Computed values

* CaSr3S4 in P4/mmm: GGA-PBEsol lowest optical-branch frequency at the BZ center (negative for an imaginary mode) 63.09 cm-1, average high-frequency dielectric constant 4.934, directionally averaged lattice thermal conductivity κL at room temperature 8.253 W/(m·K), basal-plane (⊥ c) lattice thermal conductivity at room temperature 9.168 W/(m·K), κph ∥ c at room temperature 6.423 W/(m·K), orientation-averaged phonon thermal conductivity at room temperature for isotopically pure material 8.326 W/(m·K)
* TlSbSe in Cm: r2SCAN+rVV10 average volume per atom 32 Å^3/atom
* Eu(SO4)(OH) in P21/c: r²SCAN conduction-band effective mass 30.00 mₑ
* CaF2(110) [Fm-3m]/GdScO3(100) [Pnma] interface: r2SCAN+rVV10 with HSE06 band edges (remark: 4f levels left out) valence band offset Ev(CaF2) − Ev(GdScO3) -3.24 eV, conduction band offset Ec(CaF2) − Ec(GdScO3) -0.0285 eV
* Ca2CrN2 in C2/m: r²SCAN average Bader volume of Ca 13.3 Å^3, average Bader volume of Cr 17.9 Å^3, average Bader volume of N 16.6 Å^3
* BaMg6Cd2 in P4/mmm: r²SCAN occupation n_5p per Ba atom 6.0, centre of gravity of the occupied Ba 5p states with respect to the Fermi energy -13.91 eV, occupation n_4d per Cd atom 10, centre of gravity of the occupied Cd 4d states with respect to the Fermi energy -9.08 eV
* Ba2RhAu in P21/m: r²SCAN occupation n_5p per Ba atom 6.0, centre of gravity of the occupied Ba 5p states with respect to the Fermi energy -13.60 eV, occupation n_4d per Rh atom 9.0, centre of gravity of the occupied Rh 4d states with respect to the Fermi energy -1.09 eV, occupation n_5d per Au atom 9.8, centre of gravity of the occupied Au 5d states with respect to the Fermi energy -4.38 eV
* pyrochlore La2Hf2O7, Zr incorporated on the La sublattice: HSE transition level ε(0/+) measured from the VBM 5.02 eV, transition level ε(0/+) measured down from the CBM 0.96 eV, transition level ε(3-/2-) measured from the VBM 5.50 eV, transition level ε(3-/2-) measured down from the CBM 0.48 eV